compound	symmetry	observed	theory	remark	result
tetragonal PdRhFe2	P4/mmm, tetragonal	-	r²SCAN	-	magnetic moment at the Fe site 3.38 Bohr magnetons; magnetic moment at the Rh site 0.98 Bohr magnetons; magnetic moment at the Pd site 0.42 Bohr magnetons
monoclinic AgPtBr6	C2/m, monoclinic	-	r2SCAN+rVV10	doubtful: it includes the strain energy of another functional's geometry	heat of formation -0.52 eV/atom
orthorhombic PtMo5Nb6	Immm, orthorhombic	-	r²SCAN	-	unscreened free-carrier plasma energy ħω_p 4.62 eV; lowest principal unscreened plasma frequency 4.34 eV; first (lowest) plasmon energy 11.40 eV; LSPR quality factor −ε′/ε″ (λ = 633 nm) 0.34; total solar absorptance of an opaque surface 33 %; VLT (10 nm film) 15 %
orthorhombic HfO2	Pmn2_1, orthorhombic	HfO2 (tetragonal, P42/nmc): density 10010 kg/m³	HSE	-	a-axis length 3.428 Å; lattice constant b 5.158 Å; c lattice constant 3.780 Å; ρ_calc 10.46 g/cm3; average nearest-neighbour interatomic distance 2.074 Å; mean Hf–neighbor distance (7 nearest neighbors) 2.154 Å